When NaNbF5 (sodium niobium fluoride) in C2/c is calculated with DFT-r2SCAN, the mean electron mass is 7.40 electron masses. We ran HSE06 + SOC on positive charge carriers (holes) in SrSnF4 (strontium tin fluoride) in P4/nmm and found that its Seebeck coefficient at 900 K (doping 1e+18 per cm³) is 821 μV/K, its Seebeck coefficient at 900 K (doping 1e+19 per cm³) is 623 μV/K, its Seebeck coefficient at 900 K (doping 1e+20 per cm³) is 424 μV/K and its Seebeck coefficient at 900 K (doping 1e+21 per cm³) is 224 μV/K. When SrCrCoP2 (strontium chromium cobalt phosphide) in I-4m2 is calculated with DFT-r2SCAN, the electrons per atom (filled shells, Cr 3d) is 5.2, the band centre from the Fermi level (filled shells, Cr 3d) is -2.38 eV, the electrons per atom (filled shells, Co 3d) is 8.0, the band centre from the Fermi level (filled shells, Co 3d) is -1.90 eV, the electrons per atom (filled shells, P 3p) is 4.1 and the band centre from the Fermi level (filled shells, P 3p) is -3.88 eV. We ran DFT-HSE06 on Zr on La's site in hexagonal La2O3 in P-3m1 (remark: shallow levels aren't counted) and found that its highest stable charge is 1 e and its lowest stable charge is -1 e. We ran r²SCAN+rVV10 on SrMgCl4 (strontium magnesium chloride) in I4_1/a and found that its mean Bader charge (Sr) is 1.65 e, its mean Bader charge (Mg) is 1.73 e and its mean Bader charge (Cl) is -0.85 e. We ran WC on the Sr_Ca defect in CaMgNiGe2 (calcium magnesium nickel germanide) in I-4m2 (1/5 substitution) (remark: doubtful: it includes the strain energy of another functional's geometry) and found that its substitution energy is 0.02 eV. We ran r²SCAN + SOC on electrons in the conduction band of tin(II) oxalate (SnC2O4) in C2/c (remark: The electrons are so heavy that they may hop rather than move in bands, which the calculation assumes) and found that its highest power factor over relaxation time (300 K) is 11 ×10¹⁰ W/(m K² s), its highest power factor over relaxation time (600 K) is 14 ×10¹⁰ W/(m K² s) and its highest power factor over relaxation time (900 K) is 13 ×10¹⁰ W/(m K² s). When MgAlTiS4 (magnesium aluminum titanium sulfide) in Imma is calculated with r²SCAN shifted to the HSE06 gap, the refractive index at long wavelengths is 2.40, the electronic permittivity is 5.77, the refractive index at 589 nm is 2.62, the birefringence at long wavelengths is 0.062, the birefringence at 589 nm is 0.172 and the onset of direct absorption at 1 per μm is 1.84 eV.